Calculated properties

crystal	space group	system	method	result
Fe2Pd9In	P4/mmm, no. 123	-	r²SCAN	N(EF) 0.53 per eV per atom
Ni2Pd4Ge3	Amm2, no. 38	under biaxial strain of +1% in the (001) plane	PBEsol	mean atomic volume 13.9 Å3/atom